First-principles data

LaCo2Al5 in Immm, orthorhombic was studied in DFT (r2SCAN), where its elastic constant (C44) equals 52.5 GPa, its elastic constant (C55) equals 54.5 GPa and its elastic constant (C66) equals 86.0 GPa.

C9H17NO4 in P21 was studied in r2SCAN+rVV10, where its elastic constant (C46) equals -0.2 GPa.